First-principles data

Crystal	Space group	Functional	Remark	O vacancy migration barrier along the lowest-energy path (HSE06) [eV]
Ca2NiTeO6	P2_1/c	a search for hops corrected in HSE06 (with a learned potential, which alone relaxed some or all structures)	here with no correction for the supercell's size	1.77
LiNiSbO4	Imma	HSE06 (on a learned potential's structures, which DFT didn't relax again where its forces were small, with any size correction from that potential's own relaxations, and in HSE06's lattice)	here with no correction for the supercell's size	1.30